First-principles data

Formula  Space group  Method  Remark  Result
BeHgO2  I-42d, tetragonal  r2SCAN shifted to the HSE06 gap  -  RI at 589 nm (polarization ⊥ c) 2.74; RI at 589 nm (along c) 2.36
Li2FeO4  Cmcm  DFT-PBEsol  not the ground state  ρ 3.022 g/cm³; mean distance to the closest neighbouring atom 1.753 Å; length of lattice vector a 5.582 Å; lattice constant b 8.443 Å; c lattice constant 6.236 Å; average distance from the Li site to its first coordination shell 2.075 Å